Calculated properties

Q: What does r2SCAN with spin–orbit coupling give for electrons in BeAs2 (P21/c) (remark: The undoped crystal's own electrons and holes change the coefficient by 10 μV/K or more up to 10¹⁸ per cm³ at 900 K, and the second set's often at heavier doping and lower temperature too. Those values hang on the gap, and on giving electrons and holes the same relaxation time. r2SCAN usually makes a gap too narrow. HSE06 gives these bands a gap of 1.40 eV)?
A: The Seebeck coefficient α for a doping density of 1e+18/cm³ at 300 K is -558 μV K⁻¹, the Seebeck coefficient α for a doping density of 1e+19/cm³ at 300 K is -361 μV K⁻¹, the Seebeck coefficient α for a doping density of 1e+20/cm³ at 300 K is -176 μV K⁻¹ and the Seebeck coefficient α for a doping density of 1e+21/cm³ at 300 K is -33 μV K⁻¹.

Q: What does HSE06 with spin–orbit coupling give for conduction electrons in triclinic calcium dihydrogen phosphate (P$\bar{1}$, #2)?
A: The Seebeck coefficient α for a doping density of 1e+18/cm³ at 300 K is -406 μV K⁻¹, the Seebeck coefficient α for a doping density of 1e+19/cm³ at 300 K is -215 μV K⁻¹ and the Seebeck coefficient α for a doping density of 1e+20/cm³ at 300 K is -70 μV K⁻¹.

Q: What does r2SCAN with spin–orbit coupling give for electrons in Ba2CdAs2 (Cmc21) (remark: The undoped crystal's own electrons and holes change the coefficient by 10 μV/K or more up to 10¹⁸ per cm³ at 900 K, and the second set's often at heavier doping and lower temperature too. Those values hang on the gap, and on giving electrons and holes the same relaxation time. r2SCAN usually makes a gap too narrow. HSE06 gives these bands a gap of 1.03 eV)?
A: The Seebeck coefficient α for a doping density of 1e+18/cm³ at 300 K is -278 μV K⁻¹, the Seebeck coefficient α for a doping density of 1e+19/cm³ at 300 K is -113 μV K⁻¹ and the Seebeck coefficient α for a doping density of 1e+20/cm³ at 300 K is -39 μV K⁻¹.

Q: What does HSE06 with spin–orbit coupling give for hole carriers in triclinic Ba$_{4}$Si$_{2}$Te$_{5}$Se$_{3}$ (P1, #1)?
A: The Seebeck coefficient α for a doping density of 1e+18/cm³ at 300 K is 437 μV K⁻¹, the Seebeck coefficient α for a doping density of 1e+19/cm³ at 300 K is 246 μV K⁻¹, the Seebeck coefficient α for a doping density of 1e+20/cm³ at 300 K is 101 μV K⁻¹ and the Seebeck coefficient α for a doping density of 1e+21/cm³ at 300 K is 20 μV K⁻¹.

Task: estimate the r2SCAN with spin–orbit coupling result for electrons in Cu2TiS3 (C2/m) (remark: The undoped crystal's own electrons and holes change the coefficient by 10 μV/K or more up to 10¹⁹ per cm³ at 600 K and up to 10²⁰ at 900 K, and the second set's often at heavier doping and lower temperature too. Those values, of which some even have their sign reversed, hang on the gap, and on giving electrons and holes the same relaxation time. r2SCAN usually makes a gap too narrow).
Answer: Seebeck coefficient α for a doping density of 1e+18/cm³ at 300 K -598 μV K⁻¹, Seebeck coefficient α for a doping density of 1e+19/cm³ at 300 K -403 μV K⁻¹, Seebeck coefficient α for a doping density of 1e+20/cm³ at 300 K -208 μV K⁻¹ and Seebeck coefficient α for a doping density of 1e+21/cm³ at 300 K -38 μV K⁻¹

Task: estimate the r2SCAN with spin–orbit coupling result for hole carriers in tetragonal In$_{2}$ZrBr$_{6}$ (P4/mnc, #128).
Answer: Seebeck coefficient α for a doping density of 1e+18/cm³ at 300 K 596 μV K⁻¹, Seebeck coefficient α for a doping density of 1e+19/cm³ at 300 K 398 μV K⁻¹, Seebeck coefficient α for a doping density of 1e+20/cm³ at 300 K 208 μV K⁻¹ and Seebeck coefficient α for a doping density of 1e+21/cm³ at 300 K 52 μV K⁻¹

Task: estimate the r2SCAN with spin–orbit coupling result for conduction electrons in tetragonal La$_{3}$Si$_{6}$N$_{11}$ (P4bm, #100).
Answer: Seebeck coefficient α for a doping density of 1e+18/cm³ at 300 K -703 μV K⁻¹, Seebeck coefficient α for a doping density of 1e+19/cm³ at 300 K -505 μV K⁻¹, Seebeck coefficient α for a doping density of 1e+20/cm³ at 300 K -310 μV K⁻¹ and Seebeck coefficient α for a doping density of 1e+21/cm³ at 300 K -128 μV K⁻¹

Q: What does r2SCAN with spin–orbit coupling give for hole carriers in tetragonal BaRh$_{2}$Ge$_{2}$ (I4/mmm, #139) (remark: The undoped crystal's own electrons and holes change the coefficient by 10 μV/K or more up to 10²¹ per cm³ at 300 K, up to 10²¹ at 600 K and up to 10²¹ at 900 K, and the second set's often at heavier doping and lower temperature too. Those values, of which some even have their sign reversed, hang on the overlap, and on giving electrons and holes the same relaxation time. HSE06 gives these bands no gap)?
A: The Seebeck coefficient α for a doping density of 1e+18/cm³ at 300 K is -1 μV K⁻¹, the Seebeck coefficient α for a doping density of 1e+19/cm³ at 300 K is -1 μV K⁻¹, the Seebeck coefficient α for a doping density of 1e+20/cm³ at 300 K is -1 μV K⁻¹ and the Seebeck coefficient α for a doping density of 1e+21/cm³ at 300 K is 1 μV K⁻¹.

Task: estimate the r2SCAN with spin–orbit coupling result for electrons in Cu2InAlSeS3 (P1).
Answer: Seebeck coefficient α for a doping density of 1e+18/cm³ at 300 K -277 μV K⁻¹, Seebeck coefficient α for a doping density of 1e+19/cm³ at 300 K -110 μV K⁻¹ and Seebeck coefficient α for a doping density of 1e+20/cm³ at 300 K -31 μV K⁻¹

Task: estimate the r2SCAN with spin–orbit coupling result for hole carriers in orthorhombic NbVO$_{5}$ (Pnma, #62).
Answer: Seebeck coefficient α for a doping density of 1e+18/cm³ at 300 K 679 μV K⁻¹, Seebeck coefficient α for a doping density of 1e+19/cm³ at 300 K 480 μV K⁻¹, Seebeck coefficient α for a doping density of 1e+20/cm³ at 300 K 284 μV K⁻¹ and Seebeck coefficient α for a doping density of 1e+21/cm³ at 300 K 105 μV K⁻¹

Q: What does r2SCAN with spin–orbit coupling give for hole carriers in orthorhombic Y$_{2}$SiO$_{4}$Se (Pbcm, #57)?
A: The Seebeck coefficient α for a doping density of 1e+18/cm³ at 300 K is 670 μV K⁻¹, the Seebeck coefficient α for a doping density of 1e+19/cm³ at 300 K is 472 μV K⁻¹, the Seebeck coefficient α for a doping density of 1e+20/cm³ at 300 K is 276 μV K⁻¹ and the Seebeck coefficient α for a doping density of 1e+21/cm³ at 300 K is 87 μV K⁻¹.

Task: estimate the HSE06 with spin–orbit coupling result for hole carriers in hexagonal LaPdAs (P6$_{3}$/mmc, #194).
Answer: Seebeck coefficient α for a doping density of 1e+18/cm³ at 300 K -9 μV K⁻¹ and Seebeck coefficient α for a doping density of 1e+19/cm³ at 300 K -8 μV K⁻¹

Task: estimate the r2SCAN with spin–orbit coupling result for conduction electrons in tetragonal sodium hydrogen fluoride (I4/mcm, #140).
Answer: Seebeck coefficient α for a doping density of 1e+18/cm³ at 300 K -420 μV K⁻¹, Seebeck coefficient α for a doping density of 1e+19/cm³ at 300 K -228 μV K⁻¹ and Seebeck coefficient α for a doping density of 1e+20/cm³ at 300 K -76 μV K⁻¹

Task: estimate the HSE06 with spin–orbit coupling result for electrons in CdBeS2 (Pmc21).
Answer: Seebeck coefficient α for a doping density of 1e+18/cm³ at 300 K -321 μV K⁻¹, Seebeck coefficient α for a doping density of 1e+19/cm³ at 300 K -142 μV K⁻¹ and Seebeck coefficient α for a doping density of 1e+20/cm³ at 300 K -38 μV K⁻¹

Q: What does r2SCAN with spin–orbit coupling give for electrons in Ca5SnS6 (C2/m)?
A: The Seebeck coefficient α for a doping density of 1e+18/cm³ at 300 K is -510 μV K⁻¹, the Seebeck coefficient α for a doping density of 1e+19/cm³ at 300 K is -314 μV K⁻¹, the Seebeck coefficient α for a doping density of 1e+20/cm³ at 300 K is -136 μV K⁻¹ and the Seebeck coefficient α for a doping density of 1e+21/cm³ at 300 K is -31 μV K⁻¹.

Q: What does r2SCAN with spin–orbit coupling give for hole carriers in trigonal thallium(I) tungstate (P$\bar{3}$m1, #164)?
A: The Seebeck coefficient α for a doping density of 1e+18/cm³ at 300 K is 698 μV K⁻¹, the Seebeck coefficient α for a doping density of 1e+19/cm³ at 300 K is 499 μV K⁻¹, the Seebeck coefficient α for a doping density of 1e+20/cm³ at 300 K is 301 μV K⁻¹ and the Seebeck coefficient α for a doping density of 1e+21/cm³ at 300 K is 106 μV K⁻¹.

Q: What does HSE06 with spin–orbit coupling give for conduction electrons in orthorhombic SrCa$_{3}$Sn$_{2}$ (Pmc2$_{1}$, #26)?
A: The Seebeck coefficient α for a doping density of 1e+18/cm³ at 300 K is -397 μV K⁻¹, the Seebeck coefficient α for a doping density of 1e+19/cm³ at 300 K is -220 μV K⁻¹, the Seebeck coefficient α for a doping density of 1e+20/cm³ at 300 K is -109 μV K⁻¹ and the Seebeck coefficient α for a doping density of 1e+21/cm³ at 300 K is -42 μV K⁻¹.

Task: estimate the HSE06 with spin–orbit coupling result for electrons in Zn(NO3)2 (R-3) (remark: The electrons are so heavy that they may hop rather than move in bands, which the calculation assumes).
Answer: Seebeck coefficient α for a doping density of 1e+18/cm³ at 300 K -738 μV K⁻¹, Seebeck coefficient α for a doping density of 1e+19/cm³ at 300 K -540 μV K⁻¹, Seebeck coefficient α for a doping density of 1e+20/cm³ at 300 K -345 μV K⁻¹ and Seebeck coefficient α for a doping density of 1e+21/cm³ at 300 K -169 μV K⁻¹

Task: estimate the HSE06 with spin–orbit coupling result for hole carriers in monoclinic dipotassium tetrabromozincate (P2$_{1}$/m, #11).
Answer: Seebeck coefficient α for a doping density of 1e+18/cm³ at 300 K 582 μV K⁻¹, Seebeck coefficient α for a doping density of 1e+19/cm³ at 300 K 386 μV K⁻¹, Seebeck coefficient α for a doping density of 1e+20/cm³ at 300 K 201 μV K⁻¹ and Seebeck coefficient α for a doping density of 1e+21/cm³ at 300 K 74 μV K⁻¹

Task: estimate the HSE06 with spin–orbit coupling result for electrons in BaGa4O7 (C2/c).
Answer: Seebeck coefficient α for a doping density of 1e+18/cm³ at 300 K -369 μV K⁻¹, Seebeck coefficient α for a doping density of 1e+19/cm³ at 300 K -182 μV K⁻¹ and Seebeck coefficient α for a doping density of 1e+20/cm³ at 300 K -53 μV K⁻¹

Task: estimate the r2SCAN with spin–orbit coupling result for hole carriers in hexagonal Cs$_{2}$Ni$_{3}$S$_{4}$ (P6$_{3}$/mmc, #194) (remark: The undoped crystal's own electrons and holes change the coefficient by 10 μV/K or more up to 10¹⁹ per cm³ at 900 K, and the second set's often at heavier doping and lower temperature too. Those values, of which some even have their sign reversed, hang on the gap, and on giving electrons and holes the same relaxation time. r2SCAN usually makes a gap too narrow).
Answer: Seebeck coefficient α for a doping density of 1e+18/cm³ at 300 K 683 μV K⁻¹, Seebeck coefficient α for a doping density of 1e+19/cm³ at 300 K 485 μV K⁻¹, Seebeck coefficient α for a doping density of 1e+20/cm³ at 300 K 287 μV K⁻¹ and Seebeck coefficient α for a doping density of 1e+21/cm³ at 300 K 97 μV K⁻¹

Task: estimate the r2SCAN with spin–orbit coupling result for conduction electrons in hexagonal SrIn$_{2}$N$_{2}$ (P6$_{3}$/mmc, #194) (remark: The undoped crystal's own electrons and holes change the coefficient by 10 μV/K or more up to 10¹⁸ per cm³ at 900 K, and the second set's often at heavier doping and lower temperature too. Those values hang on the gap, and on giving electrons and holes the same relaxation time. r2SCAN usually makes a gap too narrow. HSE06 gives these bands a gap of 1.12 eV).
Answer: Seebeck coefficient α for a doping density of 1e+18/cm³ at 300 K -225 μV K⁻¹, Seebeck coefficient α for a doping density of 1e+19/cm³ at 300 K -79 μV K⁻¹ and Seebeck coefficient α for a doping density of 1e+20/cm³ at 300 K -21 μV K⁻¹

Q: What does r2SCAN with spin–orbit coupling give for conduction electrons in Fe2P-type Pt$_{2}$Ge (P$\bar{6}$2m, #189) (remark: The undoped crystal's own electrons and holes change the coefficient by 10 μV/K or more up to 10²¹ per cm³ at 300 K, up to 10²¹ at 600 K and up to 10²¹ at 900 K, and the second set's often at heavier doping and lower temperature too. Those values, of which some even have their sign reversed, hang on the overlap, and on giving electrons and holes the same relaxation time. HSE06 gives these bands no gap)?
A: The Seebeck coefficient α for a doping density of 1e+18/cm³ at 300 K is 3 μV K⁻¹, the Seebeck coefficient α for a doping density of 1e+19/cm³ at 300 K is 3 μV K⁻¹, the Seebeck coefficient α for a doping density of 1e+20/cm³ at 300 K is 3 μV K⁻¹ and the Seebeck coefficient α for a doping density of 1e+21/cm³ at 300 K is 3 μV K⁻¹.

Task: estimate the HSE06 with spin–orbit coupling result for hole carriers in tetragonal PbZrO$_{4}$ (I4$_{1}$md, #109).
Answer: Seebeck coefficient α for a doping density of 1e+18/cm³ at 300 K 572 μV K⁻¹, Seebeck coefficient α for a doping density of 1e+19/cm³ at 300 K 374 μV K⁻¹, Seebeck coefficient α for a doping density of 1e+20/cm³ at 300 K 187 μV K⁻¹ and Seebeck coefficient α for a doping density of 1e+21/cm³ at 300 K 56 μV K⁻¹

Task: estimate the HSE06 with spin–orbit coupling result for hole carriers in trigonal Li$_{2}$BaMg(PO$_{4}$)$_{2}$ (P$\bar{3}$, #147).
Answer: Seebeck coefficient α for a doping density of 1e+18/cm³ at 300 K 750 μV K⁻¹, Seebeck coefficient α for a doping density of 1e+19/cm³ at 300 K 552 μV K⁻¹, Seebeck coefficient α for a doping density of 1e+20/cm³ at 300 K 358 μV K⁻¹ and Seebeck coefficient α for a doping density of 1e+21/cm³ at 300 K 185 μV K⁻¹

Q: What does HSE06 with spin–orbit coupling give for electrons in K2NaBP2 (C2/m)?
A: The Seebeck coefficient α for a doping density of 1e+18/cm³ at 300 K is -624 μV K⁻¹, the Seebeck coefficient α for a doping density of 1e+19/cm³ at 300 K is -426 μV K⁻¹, the Seebeck coefficient α for a doping density of 1e+20/cm³ at 300 K is -232 μV K⁻¹ and the Seebeck coefficient α for a doping density of 1e+21/cm³ at 300 K is -77 μV K⁻¹.

Q: What does HSE06 with spin–orbit coupling give for holes in MgTeO3 (Pnma)?
A: The Seebeck coefficient α for a doping density of 1e+18/cm³ at 300 K is 698 μV K⁻¹, the Seebeck coefficient α for a doping density of 1e+19/cm³ at 300 K is 500 μV K⁻¹, the Seebeck coefficient α for a doping density of 1e+20/cm³ at 300 K is 302 μV K⁻¹ and the Seebeck coefficient α for a doping density of 1e+21/cm³ at 300 K is 112 μV K⁻¹.

Q: What does r2SCAN with spin–orbit coupling give for hole carriers in monoclinic Ca$_{4}$SiN$_{4}$ (P2$_{1}$/c, #14) (remark: The holes are so heavy that they may hop rather than move in bands, which the calculation assumes)?
A: The Seebeck coefficient α for a doping density of 1e+18/cm³ at 300 K is 688 μV K⁻¹, the Seebeck coefficient α for a doping density of 1e+19/cm³ at 300 K is 490 μV K⁻¹, the Seebeck coefficient α for a doping density of 1e+20/cm³ at 300 K is 295 μV K⁻¹ and the Seebeck coefficient α for a doping density of 1e+21/cm³ at 300 K is 112 μV K⁻¹.

Q: What does HSE06 with spin–orbit coupling give for mobile holes (h⁺) in BaTiOF4 (Pbcm, No. 57)?
A: The Seebeck coefficient α for a doping density of 1e+18/cm³ at 300 K is 702 μV K⁻¹, the Seebeck coefficient α for a doping density of 1e+19/cm³ at 300 K is 504 μV K⁻¹, the Seebeck coefficient α for a doping density of 1e+20/cm³ at 300 K is 305 μV K⁻¹ and the Seebeck coefficient α for a doping density of 1e+21/cm³ at 300 K is 106 μV K⁻¹.

Q: What does r2SCAN with spin–orbit coupling give for conduction electrons in triclinic selenium disulphide (P1, #1)?
A: The Seebeck coefficient α for a doping density of 1e+18/cm³ at 300 K is -492 μV K⁻¹, the Seebeck coefficient α for a doping density of 1e+19/cm³ at 300 K is -297 μV K⁻¹, the Seebeck coefficient α for a doping density of 1e+20/cm³ at 300 K is -131 μV K⁻¹ and the Seebeck coefficient α for a doping density of 1e+21/cm³ at 300 K is -61 μV K⁻¹.

Q: What does r2SCAN with spin–orbit coupling give for hole carriers in monoclinic Sr$_{3}$Al$_{2}$P$_{4}$ (C2/c, #15)?
A: The Seebeck coefficient α for a doping density of 1e+18/cm³ at 300 K is 435 μV K⁻¹, the Seebeck coefficient α for a doping density of 1e+19/cm³ at 300 K is 243 μV K⁻¹, the Seebeck coefficient α for a doping density of 1e+20/cm³ at 300 K is 91 μV K⁻¹ and the Seebeck coefficient α for a doping density of 1e+21/cm³ at 300 K is 13 μV K⁻¹.

Q: What does r2SCAN with spin–orbit coupling give for conduction electrons in zircon scandium orthovanadate?
A: The Seebeck coefficient α for a doping density of 1e+18/cm³ at 300 K is -509 μV K⁻¹, the Seebeck coefficient α for a doping density of 1e+19/cm³ at 300 K is -313 μV K⁻¹, the Seebeck coefficient α for a doping density of 1e+20/cm³ at 300 K is -136 μV K⁻¹ and the Seebeck coefficient α for a doping density of 1e+21/cm³ at 300 K is -37 μV K⁻¹.